Task: estimate the HSE06 with spin–orbit coupling result for Nb2PdS6 (space group C2/m).
Answer: σ/τ (undoped, best-conducting axis, 300 K) 11 ×10¹⁸ per Ω m s, σ/τ (undoped, best-conducting axis, 600 K) 28 ×10¹⁸ per Ω m s, σ/τ (undoped, best-conducting axis, 900 K) 46 ×10¹⁸ per Ω m s, electrical conductivity divided by relaxation time (undoped, second-best conducting axis, 300 K) 1.5 ×10¹⁸ per Ω m s, electrical conductivity divided by relaxation time (undoped, second-best conducting axis, 600 K) 3.8 ×10¹⁸ per Ω m s and electrical conductivity divided by relaxation time (undoped, second-best conducting axis, 900 K) 6.2 ×10¹⁸ per Ω m s

Task: estimate the HSE06 with spin–orbit coupling result for sulphotsumoite (Bi₃Te₂S).
Answer: ratio of a-axis electrical conductivity to relaxation time at room temperature without doping 3.8 ×10¹⁸ per Ω m s, ratio of a-axis electrical conductivity to relaxation time at 600 K without doping 10 ×10¹⁸ per Ω m s and ratio of a-axis electrical conductivity to relaxation time at 900 K without doping 15 ×10¹⁸ per Ω m s